Simulation summary

With DFT (r2SCAN), we obtain for orthorhombic CrFe₅Rh₆ (space group No. 71) a unit cell volume of 324.2 Å³ and a number of atoms in the cell of 24.

Calculations on K2SiAs2 (space group Ibam) with DFT (r2SCAN) yield a unit cell volume (20 atoms) of 592.2 Å³.

With MS2, we obtain for Pb3MoO6 (space group C2/m) a unit cell volume of 301.3 Å³, a number of formula units Z of 2 and a volume per atom of 15.06 Å³.

With MACE-MPA-0 (machine-learned potential), we obtain for NaPt2S3 (space group R-3m) a unit cell volume (hexagonal axes) of 754.2 Å³ and a number of formula units Z of 6.

With DFT (r2SCAN), we obtain for orthorhombic Co₃In₁₂Ni (space group No. 38) a unit cell volume of 660.9 Å³ and a number of atoms in the cell of 32.

Calculations on monoclinic Pb₂Se₃TeZn₂ (space group No. 6) with DFT (PBEsol) yield a unit cell volume of 223.0 Å³, a number of formula units Z of 1 and a volume per atom of 27.87 Å³.

With DFT (r2SCAN), we obtain for PbF4 (space group P62) a unit cell volume of 189.5 Å³, a number of formula units Z of 3 and a volume per atom of 12.63 Å³.

With DFT (PBEsol), we obtain for CuSbTe2 (space group Cmmm) a unit cell volume of 195.2 Å³, a number of atoms in the cell of 8 and a volume per atom of 24.40 Å³.

Calculations on monoclinic InPd₂Sr₂ (space group No. 15) with DFT (r2SCAN) yield a unit cell volume of 514.0 Å³ and a number of atoms in the cell of 20.

With DFT (r2SCAN), we obtain for α′-CoFe a unit cell volume of 22.86 Å³ and a number of formula units Z of 1.

Calculations on TaRu2Ag (space group Fm-3m) with DFT (PBEsol) yield a unit cell volume (Z = 4) of 241.3 Å³.

Calculations on tetragonal Al₃CuGa₂Mo₂ (space group No. 115) with revTPSS yield a unit cell volume (Z = 1) of 113.9 Å³ and a volume per atom of 14.24 Å³.

Calculations on orthorhombic ordered Ta₀.₅Nb₁.₅BiP (space group No. 25) with DFT (PBEsol) yield a unit cell volume of 151.9 Å³, a number of atoms in the cell of 8 and a volume per atom of 18.99 Å³.

Calculations on CaZnCdGaAl (space group C2) with DFT (PBEsol) yield a unit cell volume of 201.0 Å³ and a number of formula units Z of 2.

With DFT (PBE), we obtain for monoclinic As₂Cl₂Co₂Ni (space group No. 8) a unit cell volume of 472.8 Å³ and a number of formula units Z of 4.

Calculations on rhombohedral KS₂Y (space group No. 166) with DFT (r2SCAN) yield a unit cell volume (hexagonal axes, Z = 3) of 310.7 Å³ and a volume per atom of 25.89 Å³.

With CHGNet 0.3.0 (machine-learned potential), we obtain for cubic arsenic (space group No. 229) a unit cell volume (2 atoms) of 38.46 Å³ and a volume per atom of 19.23 Å³.

With DFT-LDA, we obtain for monoclinic ordered GaI₀.₅Br₀.₅ (space group No. 12) a unit cell volume of 523.1 Å³ and a number of atoms in the cell of 16.

Calculations on CsMoF3 (space group Pm-3m) with CHGNet 0.3.0 (machine-learned potential) yield a unit cell volume (5 atoms) of 98.26 Å³.

Calculations on tetragonal Y₅Zr₄ (space group No. 139) with DFT (r2SCAN) yield a unit cell volume (Z = 2) of 509.0 Å³.

Calculations on orthorhombic In₃MgP₅Sn (space group No. 20) with r2SCAN+rVV10 yield a unit cell volume (40 atoms) of 1008 Å³ and a volume per atom of 25.19 Å³.

Calculations on monoclinic O₆PrSbSr₂ (space group No. 14) with DFT (r2SCAN) yield a unit cell volume of 299.2 Å³, a number of formula units Z of 2 and a volume per atom of 14.96 Å³.

Calculations on BaCaZn2Sn2 (space group Imm2) with PET-MAD-S 1.6 (machine-learned potential) yield a unit cell volume of 688.1 Å³ and a number of formula units Z of 4.

Calculations on cubic SrZrO3 (space group Pm-3m) with DFT (PBE) yield a unit cell volume of 72.63 Å³ and a number of formula units Z of 1.